Y2TeS [R-3m] by LDA -> unit cell volume (hexagonal axes, 12 atoms) 280.8 Å³, volume per atom 23.40 Å³
SrPtAg4 [P-6m2] by PBEsol -> unit-cell volume 120.6 Å³, number of formula units Z 1
NiSb2 [Pnnm] by r2SCAN -> cell volume 126.7 Å³, number of atoms in the cell 6, volume per atom 21.12 Å³
Hf3ZrTa2Nb2Ge4 [C2] by HSE06 -> cell volume V 439.4 Å³, number of formula units Z 2
HfVB4 [P6/mmm] by PBEsol -> conventional cell volume (6 atoms) 52.14 Å³
BaMoAl4Ge2 [P4/mmm] by r2SCAN -> volume of the conventional unit cell (Z = 1) 164.8 Å³
HfZr3Se8 [R-3m] by PBE -> conventional cell volume (hexagonal axes) 857.9 Å³, number of formula units Z 3, volume per atom 23.83 Å³
Li2BiNbO6 [R-3] by PBEsol -> volume of the conventional unit cell (hexagonal axes, Z = 3) 336.6 Å³, volume per atom 11.22 Å³
SnGeBi4Te8 [C2/m] by rev-vdW-DF2 -> conventional cell volume 933.0 Å³, number of formula units Z 2
Y4AlSiNO8 [P21/c] by PBEsol -> unit cell volume (60 atoms) 799.0 Å³
AgBiTe2 [P2/m] by r2SCAN+rVV10 -> cell volume V (Z = 2) 259.6 Å³, volume per atom 32.45 Å³
Ni2Si [Pnma] by B3LYP -> volume of the conventional unit cell (12 atoms) 135.5 Å³
Bi2Sb2SeTe5 [C2/m] by SevenNet-0+D3(BJ) (machine-learned potential) -> unit cell volume 633.1 Å³, number of formula units Z 2
W2TeSe3 [R3m] by r2SCAN -> volume of the unit cell (hexagonal axes) 838.8 Å³, number of atoms in the cell 36, volume per atom 23.30 Å³
CaBeNH [P3m1] by HSE06 -> cell volume V (Z = 1) 40.79 Å³
PbSrTi2O6 [P4mm] by PBEsol -> conventional cell volume (Z = 1) 120.2 Å³
La2CuGe [Fm-3m] by HSE06 -> unit cell volume (16 atoms) 410.4 Å³
SmOBr [R-3m] by PBEsol -> volume of the unit cell (hexagonal axes, Z = 6) 395.7 Å³
InAs by optB88-vdW -> volume of the conventional unit cell 234.6 Å³, number of atoms in the cell 8
Ge2VO6 [C2/c] by HSE06 -> conventional cell volume 454.3 Å³, number of formula units Z 4
MnCo2Al [Fm-3m] by HSE06 (remark: doubtful) -> conventional cell volume (16 atoms) 214.9 Å³
YInO3 [Pm-3m] by HSE06 -> unit cell volume 67.70 Å³, number of formula units Z 1
Rh2CuAl3 [Cmmm] by r2SCAN -> unit cell volume (12 atoms) 158.2 Å³
Ti2NbAl3 [Cmmm] by r2SCAN -> volume of the conventional unit cell (Z = 2) 194.5 Å³
SiGe3 [R3m] by GFN1-xTB (tight binding) -> conventional cell volume (hexagonal axes) 284.8 Å³, number of atoms in the cell 12
BaAgP [P63/mmc] by HSEsol -> cell volume V 151.4 Å³, number of formula units Z 2
Ta3W2NiSi3 [Amm2] by r2SCAN -> unit-cell volume 264.4 Å³, number of formula units Z 2, volume per atom 14.69 Å³
YPdAuAg [F222] by MACE-MPA-0 (machine-learned potential) (remark: doubtful: it relaxed to a cell whose proportions differ from the given one's by over 8%) -> unit cell volume (Z = 4) 312.0 Å³
ZrTiO4 [I-4m2] by MACE-MPA-0 (machine-learned potential) -> cell volume (12 atoms) 161.0 Å³, volume per atom 13.41 Å³
SrZnSi [P63/mmc] by MS-PBEl -> volume of the conventional unit cell 145.7 Å³, number of atoms in the cell 6, volume per atom 24.28 Å³
CaGaGe [P63/mmc] by PBEsol -> unit cell volume 257.8 Å³, number of atoms in the cell 12, volume per atom 21.48 Å³
GaVC2 [P63mc] by PET-OMat-S+D3(BJ) (machine-learned potential) -> volume of the unit cell 95.71 Å³, number of atoms in the cell 8